Simulation summary

Ca3Al2Si3 (space group Cmcm) / r2SCAN meta-GGA / cell volume V (Z = 4) 727.4 Å³
Al5As2PSb2 (space group I-4m2) / PET-OMAD-S+D3(BJ) (machine-learned potential) / cell volume V 479.2 Å³ / number of formula units Z 2
GaHPbSn (space group P3m1) / r2SCAN meta-GGA / unit cell volume (4 atoms) 85.07 Å³ / volume per atom 21.27 Å³
CMgNb2 (space group R3m) / SevenNet-0 (machine-learned potential) / cell volume V (hexagonal axes) 192.0 Å³ / number of atoms in the cell 12